DFT results

r2SCAN+U gives monoclinic CdCo₄O₈V (space group #8) a cell volume V (Z = 2) of 288.7 Å³.

DFT (LDA) predicts that tetragonal CdGa₂O₄ (space group #111) has a cell volume V of 94.90 Å³, a number of formula units Z of 1 and a volume per atom of 13.56 Å³.

optB88-vdW predicts that orthorhombic KO₁₀V₄ (space group #63) has a cell volume V (60 atoms) of 798.0 Å³.

DFT (r2SCAN) predicts that orthorhombic F₄Lu₂O₃Zr (space group #39) has a cell volume V (40 atoms) of 458.8 Å³.

r2SCAN+rVV10 predicts that rhombohedral F₆SnSr (space group #166) has a cell volume V (hexagonal axes, Z = 3) of 323.8 Å³.

DFT (r2SCAN) predicts that Ir2Zn3 (space group C2/m) has a cell volume V (Z = 2) of 138.9 Å³.

DFT (r2SCAN) gives CaPtSi3 (space group I4mm) a cell volume V (Z = 2) of 175.7 Å³.

DFT (r2SCAN) gives orthorhombic CuNiRuZn₃ (space group #38) a cell volume V of 150.0 Å³ and a number of atoms in the cell of 12.